Computed values

[HSE06 with spin-orbit coupling where it matters, at 300 K] germanium diarsenide (GeAs2) (Pbam), carriers: holes: density of states effective mass of holes calculated with the HSE06 hybrid functional = 0.92 mₑ
[HSE06 with spin-orbit coupling where it matters, at 300 K] ZrCuSiAs-type LaZnAsO (P4/nmm): density of states effective mass of holes calculated with the HSE06 hybrid functional = 0.60 mₑ
[HSE06 with spin-orbit coupling where it matters, at 300 K] rock-salt barium polonide: density of states effective mass of holes calculated with the HSE06 hybrid functional = 0.58 mₑ
[HSE06 with spin-orbit coupling where it matters, at 300 K] CuAu-I ordered In0.5Ga0.5As: density of states effective mass of holes calculated with the HSE06 hybrid functional = 0.27 mₑ